DFT results

With r²SCAN, we obtain for orthorhombic intermetallic Y5PdGa2 [Pbam, orthorhombic] a volume of the conventional unit cell of 410.6 Å³, a number of atoms in the cell of 16 and a volume per atom of 25.66 Å³.